Computed values

According to r2SCANh, of the electrons alone, at long wavelengths, InO (I4/mmm) has a Δn of 0.363 and a refractive index n of 2.198.
According to r2SCAN, of the electrons alone, at long wavelengths, stannite Ag₂S₄SnZn has a Δn of 0.063 and a refractive index n of 2.632.
According to r2SCAN, of the electrons alone, at long wavelengths, LiI (I4/mmm) has a Δn of 0.013 and a refractive index n of 1.927. Experimentally, LiI (Fm-3m) has a refractive index of 1.96 (at 470 nm, Eu-activated).
At the r2SCANh, of the electrons alone, at long wavelengths level, Nd2TiO5 (Pnma) shows a Δn of 0.028 and a refractive index n of 1.993.
According to HSE06, of the electrons alone, at long wavelengths, rhombohedral Bi₂MgO₆Ti (R3) has a Δn of 0.090 and a refractive index n of 2.294.
At the r2SCAN, of the electrons alone, at long wavelengths level, orthorhombic MgO₅Te₂ (Pbcn) shows a Δn of 0.131 and a refractive index n of 2.037.